Computed values

Formula; Space group; Method; Remark; Net magnetic moment per formula unit [μB]
Ba2Sr; P-3m1; r2SCAN; -; 0.00
tetragonal ScCuP2; P4/nmm; r2SCAN+rVV10; -; 0.00
orthorhombic TiBrCl; Fddd; PBE; another spin order may be lower; 2.00
cubic TaRh6Sb; Fm-3m; r2SCAN; -; 0.00
hexagonal MoFeB; P-62m; TPSS; another spin order may be lower; 1.30
cubic TlRaO3; Pm-3m; r2SCAN; -; 0.00
hexagonal Nb12InPbSi4C6; P-6; r2SCAN; -; 0.00
Sc3InS6; I41/amd; r2SCAN; -; 0.00
cubic Sr2NiMoO6; -; LDA; other calculations of this phase find no net moment; 2.0
Fe2MnSi; Fm-3m; revTPSS; in its own antiferromagnetic order; 0.00
cubic Fe5ZnO8; F-43m; PBEsol; -; 13.4
hexagonal ScSnH; P-6m2; r2SCAN; -; 0.00
CoPtCu2; P4mm; LDA; another spin order may be lower; 1.76
tetragonal La2Co4Ge3Sb; P4mm; r2SCAN; -; 0.00
tetragonal RhNbO4; P-421m; r2SCAN; -; 0.00
La5Y2In4; P2/m; r2SCAN; -; 0.00
monoclinic Zn2Ta2O7; C2/c; r2SCANh; -; 0.00
orthorhombic BeSiN2; Pna21; PBE; -; 0.00
ScNiO3; R3c; MGGAC; another spin order may be lower; 1.00
monoclinic AgSbI4; C2/m; HSE06+D3; -; 0.00
LaThPN4; Pm; r2SCAN+rVV10; -; 0.00
tetragonal La5PdSe4; I4/m; r2SCAN; -; 0.00
orthorhombic BaYb2NiO5; Immm; HLE17; "4f moments left out; other calculations of this phase find no net moment"; 2.00
trigonal VPbGe; P3112; WC; doubtful: the smearing may have much effect on the result; 0.20
tetragonal LaMn2Ge2; I4/mmm; PBEsol; other calculations of this phase find no net moment; 4.16
MgTe; F-43m; HSE06; -; 0.00
monoclinic K2V4O11; C2/m; r2SCAN+rVV10; -; 0.00
rhombohedral Ti3TaC2; R-3m; r2SCAN+rVV10; -; 0.00
monoclinic RbAgOsBr6; C2; r2SCAN+rVV10; -; 0.00
orthorhombic Zr5Al3C2; Pmmn; r2SCAN; -; 0.00
CsNiO2; C2/m; r2SCAN; the magnetic order is undecided; 0.00
BaRhOF4; Pbcm; r2SCAN; -; 1.00